First-principles data

Zn2STe [R3m] by DFT-PBEsol => formation energy -0.53 eV per atom
TiGeSi [No. 15] by DFT-r2SCAN => shear modulus 105 GPa, Young's modulus 251 GPa, Poisson ratio 0.19, density 5.52 g/cm³, hydrostatic bulk modulus 132 GPa, universal anisotropy index 0.31
Zr$_{4}$InBi [No. 65] by MACE-MPA-0 (machine-learned potential) (remark: without LO-TO splitting) => highest zone-center phonon frequency 142 cm⁻¹
CrPt$_{3}$ [No. 139], ↑↓↑↓ spin stacking of (001) planes by MVS => density of states within about 0.4 eV of the Fermi level 0.878 states/eV per atom, largest spin moment on one atom 3.357 μB [lab value: CrPt3 (Pm-3m): ordered moment = 2.22 μB (for Cr, 300 K, ordered alloy)]
Mo$_{2}$(PO$_{4}$)$_{3}$ [No. 2] by r2SCAN+U => Curie Weiss temperature 11 K
Sr$_{2}$DyNbO$_{6}$ [No. 14], Nb monovacancy by r2SCAN with HSE06 band edges => zero phonon line (hole capture at charge -2) 2.52 eV, relaxation energy (hole capture at charge -2) 1.60 eV, mean phonon energy (hole capture at charge -2) 18 meV, lower bound on the Huang Rhys factor (hole capture at charge -2) 87.0, classical barrier to nonradiative capture (hole capture at charge -2) 0.13 eV, emission peak if radiative (hole capture at charge -2) 0.92 eV
Ca$_{3}$SeS$_{2}$ [No. 164] by DFT-r2SCAN => bulk modulus 58 GPa
Au$_{5}$Al [No. 12] by DFT-r2SCAN => elastic constant (C46) 1.1 GPa
Mg$_{4}$RhAg [No. 123] by DFT-r2SCAN => lowest optical phonon at the zone centre (negative if imaginary) 65.73 cm⁻¹
TiF$_{3}$ [No. 15] by r2SCAN+U => elastic constant (C11) 38.8 GPa, elastic constant (C12) -22.1 GPa, elastic constant (C13) 19.6 GPa, elastic constant (C22) 54.6 GPa, elastic constant (C23) 19.0 GPa, elastic constant (C33) 78.8 GPa
Zn$_{2}$PdO$_{4}$ [No. 91] by DFT-r2SCAN => mean phonon frequency (Zn) 181 cm-1, mean phonon frequency (Pd) 272 cm-1, mean phonon frequency (O) 463 cm-1
Na2PdH4 [I4/mmm], at 300 K by DFT-r2SCAN => lattice thermal conductivity 4.0 W/(m K), isotopically pure lattice thermal conductivity 4.1 W/(m K), lattice thermal conductivity in 100 nm grains 3.3 W/(m K), lattice thermal diffusivity 2.1 mm²/s, isochoric heat capacity 1.88 MJ/(m³ K), heat capacity weighted anharmonic linewidth percent of frequency 5.5
MgMn$_{3}$Pd$_{4}$ [No. 69] by DFT-r2SCAN => volume 15.0 Å³ per atom
Pt$_{2}$CoGe [No. 69] by DFT-r2SCAN => mean Bader charge (Pt) -0.54 e, mean Bader charge (Co) 0.45 e, mean Bader charge (Ge) 0.64 e
Ca2BiCrO6 [P21/m] by r2SCAN+U => electron mass (at 12° from c) 0.62 m_e, electron mass (at 12° from the normal to the bc plane) 0.78 m_e, electron mass (along b) 0.97 m_e
Mo$_{2}$Ga$_{4}$Al$_{3}$ [No. 12] by DFT-r2SCAN => field gradient Vzz (Mo) 5.47 ×10²¹ V/m², field gradient's asymmetry (Mo) 0.48, quadrupole coupling size (Mo) 2.91 MHz, highest NQR line (Mo) 0.839 MHz